TiCrMnAl (F-43m, #216) / DFT-LDA / net moment 3.56 μB/formula unit
Fe2Rh3Cu (P4/mmm) / r²SCAN / net moment 9.44 μB/formula unit
Mn2ZnAl (P4/mmm, #123) / GGA-PBE (remark: other calculations of this phase find no net moment) / net moment 4.99 μB/formula unit
IrCo3 (Pm-3m, #221) / r2SCAN+SOC / net moment 6.84 μB/formula unit
Re5FeCo4 (P4/mmm, #123) / DFT-LDA (remark: another spin order may be lower) / net moment 0.50 μB/formula unit
ZrCl3 (P6_3/mcm, #193) / optB88-vdW / net moment 0.00 μB/formula unit
BiTiO3 (P4mm, #99) / r2SCAN+U+rVV10 / net moment 0.94 μB/formula unit
Rb2MnHgCl6 (R-3, #148) / GGA-PBEsol (remark: not the ground state) / net moment 5.0 μB/formula unit